r2SCAN predicts that PdTi₅Zn₄ [Pmmm, orthorhombic] has an elastic constant (C11) of 206 GPa, an elastic constant (C12) of 101 GPa, an elastic constant (C13) of 58.4 GPa, an elastic constant (C22) of 167 GPa, an elastic constant (C23) of 109 GPa and an elastic constant (C33) of 197 GPa.